BaSr2AlO4F (space group I4/mcm), F vacancy, in the growth that favours it most by r2SCAN with HSE06 band edges -> formation energy ΔEf with the Fermi level at the center of the bandgap 0.16 eV
Y3O4Br (space group Cmcm), N_{O}, 8f site at (0, 0.27, 0.09), most favorable growth conditions for the defect by r2SCAN with HSE06 band edges -> formation energy ΔEf with the Fermi level at the center of the bandgap 1.60 eV
niobium iron antimonide (space group F-43m), As_{Sb}, in the growth regime where the defect forms most readily by r2SCAN with HSE06 band edges -> formation energy ΔEf with the Fermi level at the center of the bandgap 0.52 eV
dimagnesium carbide (space group Fm-3m), Li_{Mg}, in the growth regime where the defect forms most readily by r2SCAN with HSE06 band edges -> formation energy ΔEf with the Fermi level at the center of the bandgap 0.66 eV
lanthanum disulfide (space group Pnma), P_{S}, growth environment most conducive to this defect, lattice site 4c (0.39, 0.25, 0.14) by r2SCAN with HSE06 band edges (remark: further charges may be stable) -> formation energy ΔEf with the Fermi level at the center of the bandgap 1.35 eV
orthorhombic strontium bismuth tantalate (space group Cmc21), La_{Sr}, in the growth regime where the defect forms most readily by r2SCAN with HSE06 band edges (remark: further charges may be stable) -> formation energy ΔEf with the Fermi level at the center of the bandgap -1.09 eV
Cd2TeSe (space group P-4m2), Va_{Se}, in the growth regime where the defect forms most readily by r2SCAN+rVV10 with HSE06 band edges (remark: further charges may be stable) -> formation energy ΔEf with the Fermi level at the center of the bandgap 1.20 eV
dysprosium oxide (space group Ia-3), Mg_{i}, in the growth regime where the defect forms most readily by r2SCAN with HSE06 band edges -> formation energy ΔEf with the Fermi level at the center of the bandgap -0.17 eV
CuIn2PS2 (space group I-4m2), F on S's site, in the growth that favours it most by r2SCAN with HSE06 band edges (remark: further charges may be stable) -> formation energy ΔEf with the Fermi level at the center of the bandgap 0.82 eV
HgZnTe2 (space group P-4m2), Te_{Hg}, in the growth regime where the defect forms most readily by r2SCAN+rVV10 with HSE06 band edges -> formation energy ΔEf with the Fermi level at the center of the bandgap 1.52 eV
orthorhombic tin selenide (space group Pnma), Br_{Se}, in the growth regime where the defect forms most readily by r2SCAN+rVV10 with HSE06 band edges -> formation energy ΔEf with the Fermi level at the center of the bandgap 0.26 eV
Cu2HgSiSe2S2 (space group Fmm2), N_{Se}, in the growth regime where the defect forms most readily by r2SCAN with HSE06 band edges (remark: further charges may be stable) -> formation energy ΔEf with the Fermi level at the center of the bandgap 2.96 eV
Mg2TeSe (space group Cm), Br_{Se}, under growth conditions most conducive to the defect, on the 2a site at (0.93, 0, 0.29) by r2SCAN+rVV10 with HSE06 band edges -> formation energy ΔEf with the Fermi level at the center of the bandgap 0.01 eV
YCuOSe (space group P4/nmm), copper-site vanadium, in the growth regime where the defect forms most readily by r2SCAN with HSE06 band edges -> formation energy ΔEf with the Fermi level at the center of the bandgap 3.16 eV
SrSnV2O8 (space group C2/c), F on O's site, site 8f at 0.04 0.28 0.09, in the growth that favours it most by r2SCAN with HSE06 band edges -> formation energy ΔEf with the Fermi level at the center of the bandgap 0.30 eV
zinc-blende boron phosphide, S_{P}, in the growth regime where the defect forms most readily by r2SCAN with HSE06 band edges (remark: further charges may be stable) -> formation energy ΔEf with the Fermi level at the center of the bandgap 1.20 eV
SbO2F (space group Cc), H_{i}, in equilibrium with the competing phases the host would decompose into by r2SCAN with HSE06 band edges (remark: further charges may be stable) -> formation energy ΔEf with the Fermi level at the center of the bandgap -0.27 eV
Bi14Mo5O36 (space group C2), N_{O}, growth environment most conducive to this defect, lattice site 4c (0.2, 0.75, 0.96) by r2SCAN with HSE06 band edges -> formation energy ΔEf with the Fermi level at the center of the bandgap 2.54 eV
spinel Y2ZnSe4, H_{i}, in the growth regime where the defect forms most readily by r2SCAN+rVV10 with HSE06 band edges -> formation energy ΔEf with the Fermi level at the center of the bandgap 1.04 eV
Ga4Sb3As (space group I-42m), Mg_{Ga}, in the growth regime where the defect forms most readily by r2SCAN+rVV10 with HSE06 band edges -> formation energy ΔEf with the Fermi level at the center of the bandgap 0.50 eV
YPS (space group Pnma), F on S's site, site 4c at 0.01 0.25 0.32, in the growth that favours it most by r2SCAN with HSE06 band edges -> formation energy ΔEf with the Fermi level at the center of the bandgap 0.73 eV
CaYCuTeSe2 (space group Cmcm), Mg_{Cu}, in the growth regime where the defect forms most readily by r2SCAN+rVV10 with HSE06 band edges -> formation energy ΔEf with the Fermi level at the center of the bandgap 1.14 eV
TlBiS2 (space group R-3m), interstitial Bi, in the growth that favours it most by r2SCAN+rVV10 with HSE06 band edges (remark: further charges may be stable) -> formation energy ΔEf with the Fermi level at the center of the bandgap 1.73 eV
magnesium orthosilicate (space group P-3m1), Li_{Mg}, defect at 3f (0.5, 0, 0.5), synthesis conditions under which it forms most readily by r2SCAN with HSE06 band edges (remark: further charges may be stable) -> formation energy ΔEf with the Fermi level at the center of the bandgap 0.04 eV
SrCaMgSbAs (space group Cmc21), Ca vacancy, in the growth that favours it most by r2SCAN+rVV10 with HSE06 band edges (remark: further charges may be stable) -> formation energy ΔEf with the Fermi level at the center of the bandgap 2.25 eV
InGa3O6 (space group P-1), Ga on In's site, in the growth that favours it most by r2SCAN with HSE06 band edges -> formation energy ΔEf with the Fermi level at the center of the bandgap 0.01 eV
orthorhombic dicalcium germanide, Sm_{Ca}, growth environment most conducive to this defect, lattice site 4c (0.15, 0.25, 0.58) by r2SCAN with HSE06 band edges -> formation energy ΔEf with the Fermi level at the center of the bandgap 0.08 eV
Zn5SeS4 (space group I-4m2), Pr_{Zn}, 4e position (0, 0, 0.4), grown under conditions most conducive to this defect by r2SCAN with HSE06 band edges -> formation energy ΔEf with the Fermi level at the center of the bandgap 1.51 eV
Li2SrGeS4 (space group I-42m), Sr_{Li}, in the growth regime where the defect forms most readily by r2SCAN with HSE06 band edges -> formation energy ΔEf with the Fermi level at the center of the bandgap 1.21 eV
ilmenite-type TiSnO3, Va_{Sn}, in the growth regime where the defect forms most readily by r2SCAN+rVV10 with HSE06 band edges -> formation energy ΔEf with the Fermi level at the center of the bandgap 1.04 eV
keutschite (AgCu2AsS4), Si_{As}, in the growth regime where the defect forms most readily by r2SCAN with HSE06 band edges -> formation energy ΔEf with the Fermi level at the center of the bandgap 0.09 eV
La3CuO2S3 (space group Pnma), La vacancy, site 4c at 0.37 0.25 0.1, in the growth that favours it most by r2SCAN with HSE06 band edges (remark: further charges may be stable) -> formation energy ΔEf with the Fermi level at the center of the bandgap 0.34 eV